Q: What does r2SCAN+U give for monoclinic CeTaO4 (space group P2_1/c)?
A: The number of electrons in occupied 5d states per Ce atom is 1.1, the occupied Ce 5d band center relative to the valence band maximum is -5.34 eV, the number of electrons in occupied 4f states per Ce atom is 1.2, the occupied Ce 4f band center relative to the valence band maximum is -0.42 eV, the number of electrons in occupied 5d states per Ta atom is 2.3 and the occupied Ta 5d band center relative to the valence band maximum is -6.31 eV.

In experiments on In2S3 (I41/amd), the cohesive energy is 3.45 eV per atom (heats of formation).
Task: estimate the AFQMC on cohesion (with the RPA's size correction) result for corundum-type In2S3.
Answer: cohesive energy from auxiliary-field quantum Monte Carlo 3.59 eV atom⁻¹ and correlation share of E_coh 45.4 %

Q: What does SevenNet-0+D3(BJ) (machine-learned potential) give for Ba2 Br1 C1 Cl1 N2 (space group Cm)?
A: The polycrystalline shear modulus in the Voigt-Reuss-Hill approximation is 8.67 GPa, the E_VRH is 23.89 GPa, the highest Gamma-point phonon wavenumber of the calculated cell is 2020 cm^-1, the formation energy referenced to the C2/m phases of Ba2CN2Br2 and Ba2CN2Cl2 is 5.339 meV atom⁻¹, the Voigt-Reuss-Hill Poisson ratio ν_VRH is 0.378 and the aggregate compressional wave velocity VP is 3.342 km/s.

Task: estimate the r2SCAN shifted to the HSE06 gap result for LiSr2C3H (space group P4/mbm).
Answer: calculated absorption edge offset above Eg 0.42 eV, energy at which direct absorption first reaches 10 per micrometre 2.71 eV, direct contribution to the absorption coefficient at 589 nm 0.00 per μm and ideal PCE at 0.5 μm absorber thickness (direct transitions only) 11.9 %

Task: estimate the r2SCAN meta-GGA result for Ir8 W1 (space group I4/mmm).
Answer: plasma frequency 5.64 eV, r.m.s. Fermi speed 5.02 ×10⁵ m/s, resistivity–mean free path product (ρλ) 8.67 ×10⁻¹⁶ Ω m², minimum plasma frequency 5.49 eV, ωp,max 5.94 eV and product of bulk resistivity and mean free path (ρ0λ) along the optimal axis 7.59 ×10⁻¹⁶ Ω m²

Task: estimate the r2SCAN+rVV10 result for C10H10Cl6CoN2 (space group P-1).
Answer: Js 0.090 T

Task: estimate the r2SCAN shifted to the HSE06 gap result for Hf3 O12 Sr4 Ti1 (space group P-1).
Answer: n (λ = 589 nm, E at 26° to a) 2.05, RI at 589 nm (vibration direction 30° from b) 2.06 and n(589 nm) at 39° from c 2.06

Q: What does r2SCAN meta-GGA give for La4PdC (space group C2/c)?
A: The average Bader charge of La is 0.96 e, the average Bader charge of Pd is -1.85 e and the average Bader charge of C is -1.98 e.